With PBEsol+DMFT, we obtain for the (010) surface of TaNiP [Pnma] (3.6 Å film) an electronic heat capacity coefficient γ of 2.991 mJ/(mol K²).

With r2SCAN, we obtain for TlV5S8 [Cm] an isochoric heat capacity (50 K) of 63 J/(mol K), an isochoric heat capacity (100 K) of 162 J/(mol K), an isochoric heat capacity (200 K) of 274 J/(mol K), an isochoric heat capacity (298 K) of 311 J/(mol K), an isochoric heat capacity (600 K) of 339 J/(mol K) and an isochoric heat capacity (1000 K) of 346 J/(mol K).

With r2SCAN, we obtain for tetragonal intermetallic CaY2Rh3 [No. 123] an energy above hull of 5 meV/atom, a cohesive energy of 5.16 eV/atom, a states at Fermi level of 0.39 per eV per atom, an unenhanced Sommerfeld coefficient of 5.52 mJ/(mol K²) and a density of 7.32 g/cm³.

Calculations on monoclinic intermetallic TaW2Mo [No. 12] with PBEsol+DMFT yield an electronic heat capacity coefficient γ of 3.356 mJ/(mol K²).

Calculations on tetragonal neodymium nickel antimonide NdNi2Sb2 [No. 129] with r2SCAN (remark: 4f levels left out) yield an energy above hull of 0.0 meV/atom, a states at Fermi level of 0.41 per eV per atom, an unenhanced Sommerfeld coefficient of 4.80 mJ/(mol K²), a density of 8.49 g/cm³ and a formation energy with spin-orbit coupling of -0.677 eV/atom.

With r2SCAN, we obtain for tetragonal intermetallic NbMn3Rh4 [No. 123] an energy above hull of 0.0 meV/atom, a cohesive energy of 5.26 eV/atom, a states at Fermi level of 0.25 per eV per atom, an unenhanced Sommerfeld coefficient of 4.72 mJ/(mol K²) and a density of 9.52 g/cm³.

Calculations on tetragonal intermetallic MnPt3 [No. 139] with r2SCAN yield an energy above hull of 22 meV/atom, a cohesive energy of 5.56 eV/atom, a states at Fermi level of 0.63 per eV per atom, an unenhanced Sommerfeld coefficient of 5.92 mJ/(mol K²), a density of 17.7 g/cm³ and a formation energy with spin-orbit coupling of -0.472 eV/atom.

With r2SCAN, we obtain for tetragonal intermetallic Zr5Ru4Ag [No. 123] an energy above hull of 36 meV/atom, a cohesive energy of 6.22 eV/atom, a states at Fermi level of 0.42 per eV per atom, an unenhanced Sommerfeld coefficient of 9.9 mJ/(mol K²) and a density of 8.98 g/cm³.